Simulation summary

CdPb4Se5 (space group R-3m, rhombohedral) was studied in DFT (PBEsol), where its wavenumber of the lowest-lying optical phonon at the Brillouin zone centre (negative if imaginary) equals 34.18 cm⁻¹, its orientation-averaged phonon thermal conductivity at room temperature equals 1.104 W/mK, its κL (⊥ c, 300 K) equals 1.055 W/mK, its κph ∥ c at room temperature equals 1.202 W/mK and its directionally averaged lattice thermal conductivity at room temperature without isotope scattering equals 1.106 W/mK. AlRbSi (space group P-6m2, hexagonal) was studied in WC, where its Debye temperature derived from elastic moduli equals 311.7 K. Within r2SCAN meta-GGA, Sc3CS2 (space group Immm, orthorhombic) is found to have a hyperbolic bandwidth of 0.18 eV and an average interband contribution to Im(ε) in the 800–2500 nm range of 1.1. Within r2SCAN+rVV10, Er(OH)2Cl (space group P21/m) (at 300 K) is found to have a lattice thermal conductivity (kL) of 5.4 W/mK, a lattice thermal conductivity without isotope scattering of 5.4 W/mK, a lattice contribution to the thermal conductivity with 100 nm grains of 3.8 W/mK, a lattice thermal diffusivity of 2.2 mm²/s and a volumetric specific heat at constant volume of 2.41 MJ/(m³ K).